Calculated properties

Crystal & Space group & Functional & Result \\
\hline
FeNiPd4 & Cmmm & DFT-r2SCAN & unit cell volume (12 atoms) 166.2 Å³ \\
Ru5Ni3 & Im-3m & DFT-r2SCAN & unit cell volume (16 atoms) 202.8 Å³ \\
awaruite (Ni$_{3}$Fe) & - & DFT-r2SCAN & unit cell volume (Z = 1) 43.42 Å³; volume per atom 10.85 Å³ \\
La6Ir3Au & P21/m & DFT-r2SCAN & unit cell volume (20 atoms) 598.8 Å³; volume per atom 29.94 Å³ \\
HfZrSe$_{2}$Te$_{2}$ & #6 & optB88-vdW & unit cell volume 172.9 Å³; number of formula units Z 1 \\
Fr$_{4}$MnCl$_{6}$ & #139 & r²SCAN+U+rVV10 & unit cell volume (Z = 2) 810.3 Å³ \\
AlB$_{3}$N$_{2}$P$_{2}$ & #8 & HSE06+D3 & unit cell volume 199.6 Å³; number of atoms in the cell 16 \\
GaAl$_{3}$N$_{3}$As & #156 & r²SCAN+rVV10 & unit cell volume 109.0 Å³; number of atoms in the cell 8 \\
V$_{2}$AlB$_{6}$ & #191 & DFT-PBE & unit cell volume 72.99 Å³; number of atoms in the cell 9; volume per atom 8.110 Å³ \\
TiPtAg$_{2}$ & #11 & DFT-r2SCAN & unit cell volume (8 atoms) 131.3 Å³ \\
K2NaBiO4 & P2/c & r²SCAN+rVV10 & unit cell volume (16 atoms) 242.7 Å³ \\
ordered Hf$_{0.75}$Zr$_{0.25}$O$_{2}$ & #1 & DFT-PBEsol & unit cell volume 131.7 Å³; number of atoms in the cell 12; volume per atom 10.97 Å³ \\